Q: What does r2SCAN give for the strontium mercury germanide SrHg2Ge2 in #139?
A: The unit cell volume (Z = 2) is 246.0 Å³.

Task: estimate the PET-MAD-S 1.6 (machine-learned potential) result for the magnesium phosphide MgP in #189.
Answer: unit cell volume (Z = 6) 226.1 Å³ and volume per atom 18.84 Å³

Q: What does r2SCAN give for the scandium rhodium cobalt silicide ScRhCoSi2 in #119?
A: The unit cell volume (Z = 2) is 144.7 Å³.

Q: What does r2SCAN give for LBGO in #152?
A: The unit cell volume is 291.8 Å³, the number of formula units Z is 3 and the volume per atom is 12.16 Å³.

Task: estimate the r2SCAN+rVV10 result for Tl3PaTe4 in I-43m.
Answer: unit cell volume (16 atoms) 566.4 Å³ and volume per atom 35.40 Å³

Q: What does r2SCAN give for RaSrHf2O6 in P42/mcm?
A: The unit cell volume is 289.4 Å³ and the number of atoms in the cell is 20.

Q: What does r2SCAN give for the ruthenium boride Ru4B in #187?
A: The unit cell volume is 121.6 Å³ and the number of formula units Z is 2.

Task: estimate the r2SCAN+rVV10 result for the cesium tungsten iodide Cs3W2I9 in #160.
Answer: unit cell volume (hexagonal axes) 1728 Å³ and number of formula units Z 3

Q: What does revPBE+D3(BJ) give for Sn3GeO8 in C222?
A: The unit cell volume is 319.7 Å³, the number of atoms in the cell is 24 and the volume per atom is 13.32 Å³.

Q: What does MN15 give for cesium metaniobate in #160?
A: The unit cell volume (hexagonal axes) is 221.6 Å³ and the number of formula units Z is 3.

Task: estimate the r2SCAN result for Sc2IrCuGa4 intermetallic in #38.
Answer: unit cell volume (Z = 2) 260.0 Å³

Task: estimate the PBEsol+D3(BJ)-ATM result for Na2 S2 Sn1 Te1 in #44.
Answer: unit cell volume (12 atoms) 361.1 Å³

Task: estimate the PBEsol result for α-quartz silicon(IV) oxide.
Answer: unit cell volume 115.8 Å³ and number of atoms in the cell 9

Q: What does rVV10 give for C1 Cl2 Sc2 in #166 (remark: doubtful: it relaxed to a cell whose proportions differ from the given one's by over 8%)?
A: The unit cell volume (hexagonal axes, 15 atoms) is 273.3 Å³.

Task: estimate the r2SCAN+rVV10 result for Cu4 Mg3 O8 Te1 in #166.
Answer: unit cell volume (hexagonal axes) 557.8 Å³ and number of formula units Z 3

Task: estimate the r2SCAN+U result for the lithium vanadium fluoride Li2VF6 in #136.
Answer: unit cell volume (Z = 2) 185.9 Å³

Task: estimate the SevenNet-l3i5 (machine-learned potential) result for the titanium tungsten carbide TiWC2 in #187.
Answer: unit cell volume (8 atoms) 83.91 Å³

Q: What does BLYP give for Ce1 P2 S7 Tl2 in #14 (remark: it relaxed far from the starting structure)?
A: The unit cell volume (48 atoms) is 1550 Å³ and the volume per atom is 32.29 Å³.

Task: estimate the PBEsol result for the chromium tin carbide Cr2SnC in #160.
Answer: unit cell volume (hexagonal axes, Z = 3) 150.0 Å³

Q: What does HISS give for S1 Sc2 Se1 in #166?
A: The unit cell volume (hexagonal axes) is 224.7 Å³ and the number of formula units Z is 3.

Task: estimate the optB86b-vdW result for Cs2 Ge3 Te8 Zn1 in #19.
Answer: unit cell volume 2004 Å³, number of formula units Z 4 and volume per atom 35.78 Å³

Q: What does rSCAN give for the sodium lithium sulfide NaLiS in #216?
A: The unit cell volume is 236.0 Å³ and the number of atoms in the cell is 12.

Q: What does HSE06 give for Cd4 Se7 Te1 Zn4 in #156?
A: The unit cell volume is 427.5 Å³, the number of formula units Z is 1 and the volume per atom is 26.72 Å³.

Q: What does r2SCAN give for ordered AlP0.6As0.4 in #44?
A: The unit cell volume (20 atoms) is 428.9 Å³ and the volume per atom is 21.45 Å³.

Q: What does PET-OMat-S (machine-learned potential) give for the tantalum tungsten molybdenum carbide TaWMo2C4 in #156?
A: The unit cell volume (8 atoms) is 85.77 Å³.

Task: estimate the GFN1-xTB (tight binding) result for C3 N1 Ti3 V1 in #160.
Answer: unit cell volume (hexagonal axes) 219.0 Å³, number of formula units Z 3 and volume per atom 9.124 Å³

Task: estimate the r2SCAN result for the potassium lanthanum zirconium oxide KLaZr2O6 in #121.
Answer: unit cell volume 277.9 Å³ and number of atoms in the cell 20

Task: estimate the PET-OMat-S (machine-learned potential) result for Fe5W3 intermetallic in #155.
Answer: unit cell volume (hexagonal axes, 24 atoms) 311.3 Å³

Q: What does PET-OMat-S+D3(BJ) (machine-learned potential) give for C10H12Br2CuN4O2 in #2?
A: The unit cell volume is 326.1 Å³ and the number of atoms in the cell is 31.

Q: What does HSEsol give for lithium triniobate in #14?
A: The unit cell volume is 534.7 Å³ and the number of formula units Z is 4.

Task: estimate the r2SCAN result for BaGeF in R-3m.
Answer: unit cell volume (hexagonal axes) 430.6 Å³, number of formula units Z 6 and volume per atom 23.92 Å³

Task: estimate the r2SCAN result for the erbium copper aluminum silicide Er3CuAl3Si2 in #189.
Answer: unit cell volume 166.9 Å³, number of atoms in the cell 9 and volume per atom 18.54 Å³